First-principles data

Within MS2, Tl2Cu2SnS4 (Ibam) is found to have a cell volume of 812.2 Å³, a number of formula units Z of 4 and a volume per atom of 22.56 Å³.
Within SevenNet-0 (machine-learned potential), ilmenite-type LiTaO3 (R-3) is found to have a conventional cell volume (hexagonal axes, Z = 6) of 346.2 Å³ and a volume per atom of 11.54 Å³.
Within GFN1-xTB (tight binding), rock-salt lead(II) selenide (Fm-3m) is found to have a conventional cell volume of 208.3 Å³, a number of formula units Z of 4 and a volume per atom of 26.04 Å³.
Within r2SCAN, Mg4Ga2SiB2 (P-6m2) is found to have a conventional cell volume (Z = 1) of 140.6 Å³.
LaSi3 (P63/mmc) was studied in r2SCAN, where its volume of the unit cell equals 158.7 Å³ and its number of formula units Z equals 2.
InVC2 (P63mc) was studied in PBEsol, where its unit cell volume equals 109.1 Å³ and its number of atoms in the cell equals 8.
Within PBE, HoFe6Sn4Ge2 (P6/mmm) is found to have a cell volume of 211.6 Å³, a number of atoms in the cell of 13 and a volume per atom of 16.28 Å³.
ZrTi2VSi4 (Pmmm) was studied in LDA, where its cell volume V (Z = 1) equals 114.0 Å³ and its volume per atom equals 14.24 Å³.